Simulation summary

Task: estimate the DFT-r2SCAN result for ZrNbAu2Ge4 [P4mm, no. 99].
Answer: unscreened plasma energy of free electrons 3.05 eV, least unscreened plasma energy over polarisations 2.16 eV, lowest plasmon 16.79 eV, sunlight absorbed by an opaque piece 41 %, daylight through a 10 nm film 15 % and width of hyperbolic range 0.00 eV

Q: What does DFT-PBEsol give for RbAgF6 [R-3m, no. 166] (at 1.5 GPa)?
A: The static dielectric constant is 4.8.

Task: estimate the DFT-r2SCAN result for Sr2PdGaN [P2_1/m, no. 11].
Answer: elastic constant (C11) 74.7 GPa, elastic constant (C12) 44.9 GPa, elastic constant (C13) 38.3 GPa, elastic constant (C22) 70.3 GPa, elastic constant (C23) 30.8 GPa and elastic constant (C33) 66.6 GPa

Q: What does DFT-r2SCAN give for FrSr2F5 [I4/mmm, no. 139] (remark: without LO-TO splitting)?
A: The highest zone-center phonon is 347 cm-1.